Computed values

| Compound | Space group | Method | Frequency of the most intense IR-active phonon [1/cm] | Intensity of the strongest infrared line [km/mol] | Total infrared absorption intensity [km/mol] | Highest LO frequency of the IR-active modes [1/cm] |
|---|---|---|---|---|---|---|
| potassium hexafluorouranate(IV) (K2UF6) | #189 | r2SCAN+U and HSE06 | 158 | 715 | 2165 | 446 |